Crystal, Space group, Method, Remark, Enthalpy of mixing ΔH_mix from the F-43m end members ZnSe and ZnS [meV per atom]
Zn4Se3S, P-43m, HSE, doubtful: it includes the strain energy of another functional's geometry, 6.280